Calculated properties

When AgC₂S₂O₆F₆ (space group P1̄, triclinic) is calculated with r2SCAN+rVV10, the elastic constant C44 is 9.1 GPa, the elastic constant C55 is 3.2 GPa, the elastic constant C66 is 7.9 GPa, the elastic constant C14 is -0.8 GPa, the elastic constant C15 is 0.8 GPa and the elastic constant C16 is 1.0 GPa. We ran r2SCAN meta-GGA on Mg₁₂Ba₂Si₇ (space group P6̄, hexagonal) and found that its elastic constant C11 is 113 GPa, its elastic constant C12 is 30.1 GPa, its elastic constant C13 is 20.4 GPa, its elastic constant C33 is 121 GPa and its elastic constant C44 is 35.2 GPa. When filled skutterudite Pt₄NdGe₁₂ is calculated with r2SCAN meta-GGA, the elastic constant C11 is 173 GPa, the elastic constant C12 is 92.0 GPa and the elastic constant C44 is 14.1 GPa. We ran r2SCAN meta-GGA on ZnRu₂Y₄ (space group R3̄m, rhombohedral) and found that its elastic constant C11 is 115 GPa, its elastic constant C12 is 67.3 GPa, its elastic constant C13 is 68.1 GPa, its elastic constant C33 is 112 GPa, its elastic constant C44 is 39.3 GPa and its elastic constant C14 is 11.2 GPa. We ran r2SCAN meta-GGA on Sc₄GeC₂S (space group P6̄m2, hexagonal) and found that its elastic constant C11 is 237 GPa, its elastic constant C12 is 68.4 GPa, its elastic constant C13 is 51.7 GPa, its elastic constant C33 is 255 GPa and its elastic constant C44 is 80.2 GPa. We ran r2SCAN+rVV10 on AgSe2O5 (space group C2/c) and found that its elastic constant C44 is 13.7 GPa, its elastic constant C55 is 15.1 GPa, its elastic constant C66 is 17.8 GPa, its elastic constant C15 is 4.4 GPa, its elastic constant C25 is -7.9 GPa and its elastic constant C35 is 0.4 GPa. We ran r2SCAN meta-GGA on Hf₃AlN₂ (space group P6₃/mmc, hexagonal) and found that its elastic constant C11 is 386 GPa, its elastic constant C12 is 94.7 GPa, its elastic constant C13 is 112 GPa, its elastic constant C33 is 327 GPa and its elastic constant C44 is 149 GPa. When BiTeSe (space group C2/m, monoclinic) is calculated with r2SCAN+rVV10 (remark: elastically unstable), the elastic constant C46 is -3.2 GPa.